DFT results

Compound  Space group  Functional  Result
half-Heusler LiCdSb  -  HSE06 hybrid DFT  volume of the unit cell 298.2 Å³; number of formula units Z 4
Sn<sub>2</sub>PtS<sub>3</sub>Se<sub>3</sub>  Cm, #8  rVV10  unit cell volume (18 atoms) 426.3 Å³; volume per atom 23.68 Å³
LaIr2B2C  I4/mmm  DFT-LDA  unit cell volume (Z = 2) 153.0 Å³
cinnabar-type mercuric selenide  -  PET-OMAD-S+D3(BJ) (machine-learned potential)  volume of the conventional unit cell 142.3 Å³; number of formula units Z 3
K<sub>4</sub>CaI<sub>6</sub>  R-3c, #167  r2SCAN+rVV10  volume of the unit cell (hexagonal axes) 2736 Å³; number of atoms in the cell 66
NiZr<sub>2</sub>S<sub>4</sub>  P-3m1, #164  r2SCAN meta-GGA  cell volume 271.0 Å³; number of atoms in the cell 14
KNaGa<sub>2</sub>Te<sub>4</sub>  I422, #97  r2SCAN meta-GGA  unit cell volume 495.2 Å³; number of formula units Z 2
Ta<sub>3</sub>MoC<sub>4</sub>  Pm-3m, #221  PET-MAD-S 1.6 (machine-learned potential)  unit cell volume 87.24 Å³; number of formula units Z 1